Formula, Space group, Case, Method, Remark, Result
calcium selenate, P2_1/c, -, r2SCAN, -, average Bader volume per Ca atom 12.2 Å³; average Bader volume per Se atom 8.0 Å³; average Bader volume per O atom 16.3 Å³
C8H40N4O16P4, P2_1/c, -, r²SCAN+rVV10, -, mean atomic volume 8.0 Å3/atom
Sr3Mg7Pd4, C2/m, -, r2SCAN, -, dNN(Mg–Pd) 2.69 Å; dNN(Sr–Pd) 3.17 Å
La2IrCuGe4, Amm2, -, r2SCAN, -, density of states at the Fermi level 0.33 per eV per atom
Sr3MnSi2O8, P-3m1, -, r²SCAN+U, has imaginary modes, maximum imaginary frequency in the phonon spectrum (given as negative) -78 cm⁻¹; maximum phonon frequency 1118 cm⁻¹; highest Γ-point LO phonon wavenumber 1112 cm⁻¹
Co6GaB2, Immm, -, r2SCAN, -, net magnetization 0.82 μ_B/atom
Th3Tl5, Cmcm, "(1 1 1)-oriented surface, terminated by Th over Th and 3 Tl", r2SCAN, -, displacement of surface thorium atoms away from the middle of the slab -0.32 Å
Rh2B, Pnma, "(112) surface, ending in B over B and Rh", r2SCAN, -, isotropic part of the surface stress tensor (positive for tension) 2.2 N/m
MgTa2Ir3, P4/mmm, -, r2SCAN, -, density of states at the Fermi level 0.62 per eV per atom
Ca2Cu4Ga3Sn, P-4m2, -, r2SCAN, -, ratio of absorption cross-section to particle volume for a small sphere suspended in water at wavelengths of 400 to 700 nm 26 μm²/μm³; ratio of absorption cross-section to particle volume for a small sphere suspended in water at wavelengths of 700 to 1350 nm 4.1 μm²/μm³
Pb4CdS5, Immm, "(100) surface, 4.1 Å film", HSE06, "doubtful: the cells may differ in a second way, such as a distortion that only some of them made, so their differences needn't come from the stated change", valence band maximum below the vacuum level 5.32 eV
Hf4ZnGaC2, P-6m2, -, r2SCAN, -, ratio of absorption cross-section to particle volume for a small sphere suspended in water at wavelengths of 400 to 700 nm 18 μm²/μm³; ratio of absorption cross-section to particle volume for a small sphere suspended in water at wavelengths of 700 to 1350 nm 6.2 μm²/μm³
hohmannite (Fe2O(SO4)2·8H2O), P-1, -, r²SCAN+U+rVV10, -, K0 36 GPa
2H-molybdenum disulphide, P6_3/mmc, C–Nb complex (C_S–Nb_Mo), HSE06, -, "binding energy of the complex (Fermi energy at the valence band edge, > 0 is attractive) -0.19 eV; binding energy of the complex (Fermi energy at mid-gap, > 0 is attractive) -0.28 eV; binding energy of the complex (Fermi energy at the conduction band edge, > 0 is attractive) -0.77 eV; binding energy of the complex (neutral defects, > 0 is attractive) -0.19 eV"
ordered In0.5Ga0.5S0.5Se0.5, Pmn2_1, "(1 0 0)-oriented surface, 5.8 Å film", HISS, -, surface electron affinity (EA) 4.89 eV
Na2MgB4N4H20, I4_1/a, holes, r²SCAN+SOC, "The holes are so heavy that they may hop rather than move in bands, which the calculation assumes", S at carrier concentration 1e+18 cm⁻³ and T = 900 K 837 μV/K; S at carrier concentration 1e+19 cm⁻³ and T = 900 K 639 μV/K; S at carrier concentration 1e+20 cm⁻³ and T = 900 K 440 μV/K; S at carrier concentration 1e+21 cm⁻³ and T = 900 K 240 μV/K